crystal, symmetry, system, theory, remark, result
hexagonal gallium nitride, -, Ge replacing Ga neighboring Mn replacing Ga, HSE06, -, net spin moment (charge +2) 3 μB; net spin moment (charge +1) 4 μB; net spin moment (charge 0) 5 μB
baddeleyite-type hafnium oxide, -, S replacing O neighboring a vacant O site, HSE06, a level of S_O–v_O may be missing, net spin moment (charge +4) 0 μB; net spin moment (charge +2) 0 μB; net spin moment (charge +1) 1 μB; net spin moment (charge 0) 0 μB; net spin moment (charge -2) 0 μB
A-lanthanum oxide, -, Hf replacing La neighboring interstitial H, HSE06, -, net spin moment (charge +2) 0 μB; net spin moment (charge 0) 0 μB
rutile germanium dioxide, -, Ga replacing Ge neighboring Ga replacing Ge, HSE06, -, net spin moment (charge 0) 2 μB; net spin moment (charge -1) 1 μB; net spin moment (charge -2) 0 μB
beta-silicon nitride, "P6₃/m, #176", P replacing Si neighboring a Si-on-N antisite, HSE06, P_Si–Si_N(+2) can rearrange into a lower defect; the host may rearrange around P_Si–Si_N(+2); P_Si–Si_N can rearrange into a lower defect, net spin moment (charge +2) 0 μB
wurtzite aluminum nitride, -, Li replacing Al neighboring Li replacing Al, HSE06, Li_Al–Li_Al can rearrange into a lower defect; another spin is within 0.1 eV, net spin moment (charge -1) 1 μB